Calculated properties

NiTiGe (210) [No. 62] by the study of adsorption in HSE06 (starting from r2SCAN's structures) => adsorption energy E_ads of O at the HSE06 level -0.94 eV, adsorption energy E_ads of N at the HSE06 level -0.94 eV, HSE06 adsorption energy of N relative to that of O 0.001 eV
Sc₃SiSb (001) [No. 129] by the study of adsorption in HSE06 (starting from r2SCAN's structures) => adsorption energy E_ads of O at the HSE06 level -0.11 eV